Formula	Symmetry	System	Method	Remark	Result
Cu5Pt4Co3	#156	-	DFT-r2SCAN	-	elastic stiffness coefficient c13 123.1 GPa; elastic stiffness coefficient c33 304.6 GPa; elastic stiffness coefficient c44 38.91 GPa; maximum spin magnetic moment on a single atom 2.097 Bohr magnetons; Hill-averaged Poisson ratio 0.346; longitudinal sound velocity vl (polycrystalline) 4.675 km s⁻¹
SnAgLa	#194	-	DFT-r2SCAN	-	unscreened intraband plasma energy 2.02 eV; smallest principal Drude plasma energy ħω_p 1.35 eV; energy of the lowest-lying plasmon 11.88 eV; solar energy absorption of an opaque layer 50 %; luminous transmittance of a 10 nm thick film 31 %; hyperbolic spectral bandwidth Δ(ħω) 0.00 eV
ZnBeGe2As4	#82	+0.5% [110] uniaxial strain	DFT-r2SCAN	-	frequency of the lowest Γ-point optical mode (negative values denote imaginary frequencies) 90.66 cm-1
silver plumbite	#15	biaxially strained by -1.2% in the (010) plane	r²SCAN+rVV10	-	ΔE vs. the undeformed cell 1.465 meV per atom; avg. in-plane stress (+ = tension) -1.155 GPa
VGa	Cmcm	+1.5% biaxial strain in the (001) plane, other dimensions held	DFT-HSE06	-	frequency of the lowest Γ-point optical mode (negative values denote imaginary frequencies) -101.6 cm-1
ZnAgCu2	#99	-	PET-MAD-S 1.6 (machine-learned potential)	-	frequency of the lowest Γ-point optical mode (negative values denote imaginary frequencies) 95.48 cm-1
NbSr3As3O	#62	-	r²SCAN+rVV10	-	electron effective mass for density of states calculations 2.1 m_0; effective density of states at the conduction band edge at 300 K 7.6e+19 cm^-3; spacing of the two lowest CBs 0.00 eV; effective mass (holes) 1.0 m_0; hole DOS mass mdh 1.6 m_0; VB effective density of states at 300 K 5.1e+19 cm^-3
potassium stannate trihydrate	#148	-	DFT-r2SCAN	-	square root of the per-axis mean-square displacement (MSD) of K at 298 K 0.136 Å; square root of the per-axis mean-square displacement (MSD) of Sn at 298 K 0.097 Å; square root of the per-axis mean-square displacement (MSD) of O at 298 K 0.122 Å; square root of the per-axis mean-square displacement (MSD) of H at 298 K 0.162 Å
GaNi5Ir2	#69	Ge_{Ga} defect, 1/4 substitution	optB88-vdW	doubtful: it includes the strain energy of another functional's geometry	energy of substitution 0.60 eV
In3Rh2Mg2	#12	-	DFT-r2SCAN	-	reflectivity (450 nm) 51 %; reflectivity (550 nm) 52 %; reflectivity (633 nm) 54 %; reflectivity (650 nm) 54 %
amorphous WAlSi alloy (atomic ratio W:Al:Si = 65:6:29)	-	-	DFT-r2SCAN	a learned potential made the glass; some cells are partly ordered	harmonic specific heat at 100 K 0.110 J/g·K; harmonic specific heat at 150 K 0.141 J/g·K; harmonic specific heat at 200 K 0.158 J/g·K; harmonic specific heat at 250 K 0.169 J/g·K; harmonic specific heat at 300 K 0.175 J/g·K; harmonic specific heat at 400 K 0.182 J/g·K
SnAu2Sb	#47	119Sn Mössbauer spectroscopy	DFT-r2SCAN	-	Sn Mössbauer shift δ (w.r.t. CaSnO3 or SnO2) 2.46 mm/s; quadrupole splitting (QS) at the Sn site -0.13 mm/s; zz component of the Sn electric-field-gradient tensor in its principal axis system 1.52 ×10²¹ V/m²; η of the EFG at Sn 0.37
PdTa	#123	-	HSE12s	-	bulk modulus 223 GPa
ZrHfCa2Sb4	#10	-	r²SCAN+rVV10	-	shortest Hf–Sb bond length 2.92 Å; shortest Zr–Sb bond length 2.94 Å; shortest Ca–Sb bond length 3.13 Å
iodosyl sulfate	#15	-	GW (G0W0@r²SCAN)	-	calculated band gap 3.77 eV
AlZn2Y4	#166	-	DFT-HSE06	-	frequency of the lowest Γ-point optical mode (negative values denote imaginary frequencies) 84.56 cm-1